First-principles data

1. BaZrO3 in I4/mcm, interstitial O, in the growth that favours it most: r2SCAN with HSE06 band edges (remark: further charges may be stable) formation energy with Fermi level at valence band top (charge 0) 2.08 eV, formation energy with Fermi level at valence band top (charge -1) 4.73 eV, formation energy with Fermi level at valence band top (charge -2) 7.12 eV
2. BaY2Si2O7F2 in P-1, Si vacancy, site 2i at 0.27 0.93 0.22, in the growth that favours it most: r2SCAN with HSE06 band edges (remark: further charges may be stable) formation energy with Fermi level at valence band top (charge +2) 2.64 eV, formation energy with Fermi level at valence band top (charge +1) 3.29 eV, formation energy with Fermi level at valence band top (charge 0) 5.03 eV, formation energy with Fermi level at valence band top (charge -1) 7.83 eV, formation energy with Fermi level at valence band top (charge -2) 10.45 eV, formation energy with Fermi level at valence band top (charge -3) 14.00 eV
3. SnGe3O8 in Immm, Cl on O's site, site 4j at 0.5 0 0.31, in the growth that favours it most: r2SCAN with HSE06 band edges (remark: further charges may be stable) formation energy with Fermi level at valence band top (charge 0) 3.27 eV
4. Ba₂VN₃ in Cmce, orthorhombic, point defect Va(V), growth conditions giving the lowest defect formation energy: r2SCAN with HSE06 band edges (remark: further charges may be stable) formation energy with Fermi level at valence band top (charge -4) 11.90 eV, formation energy with Fermi level at valence band top (charge -5) 14.19 eV
5. MgAl₂SiN₄ in I4̄2m, tetragonal, point defect v(Mg), growth conditions giving the lowest defect formation energy: r2SCAN with HSE06 band edges (remark: further charges may be stable) formation energy with Fermi level at valence band top (charge -1) 6.48 eV, formation energy with Fermi level at valence band top (charge -2) 9.03 eV
6. ordered LiTa₀.₅Nb₀.₅O₃ in R3, rhombohedral, point defect Li(Ta), growth conditions giving the lowest defect formation energy: r2SCAN with HSE06 band edges (remark: further charges may be stable) formation energy with Fermi level at valence band top (charge +1) 3.40 eV, formation energy with Fermi level at valence band top (charge 0) 5.14 eV, formation energy with Fermi level at valence band top (charge -1) 7.28 eV, formation energy with Fermi level at valence band top (charge -2) 9.96 eV, formation energy with Fermi level at valence band top (charge -4) 13.11 eV
7. orthorhombic scandium(III) molybdate, point defect v(O), 8d site (0.24, 0.32, 0.49), growth conditions most favorable to the defect: r2SCAN with HSE06 band edges (remark: further charges may be stable) formation energy with Fermi level at valence band top (charge +2) -4.54 eV, formation energy with Fermi level at valence band top (charge +1) -1.03 eV, formation energy with Fermi level at valence band top (charge 0) 2.95 eV
8. calcium monoaluminate-II, point defect F(O), Wyckoff site 4e at 0.49, 0.66, 0.56, growth conditions giving the lowest defect formation energy: r2SCAN with HSE06 band edges formation energy with Fermi level at valence band top (charge +1) -3.32 eV, formation energy with Fermi level at valence band top (charge -1) 7.62 eV